formula, symmetry, case, functional, remark, result
YWN3, "P2_1/m, no. 11", W-site Nb, hybrid DFT (HSE06), further charges may be stable, (+3/-1) charge transition level above the VBM 0.62 eV; (+3/-1) charge transition level below the CBM 1.77 eV
CdGeAsP, Cc, Li on Cd's site, r2SCAN with HSE06 band edges, -, (0/-1) charge transition level above the VBM 0.01 eV; (0/-1) charge transition level below the CBM 1.01 eV
SnTe, "Pnma, no. 62", interstitial H, r2SCAN+rVV10 with HSE06 band edges, further charges may be stable, (+1/-1) charge transition level above the VBM 0.37 eV; (+1/-1) charge transition level below the CBM 0.09 eV
alpha-Al2O3, R-3c, Mg on Al's site next to interstitial H, DFT (r2SCAN), -, (+2/0) charge transition level above the VBM -0.24 eV; (0/-2) charge transition level above the VBM 5.18 eV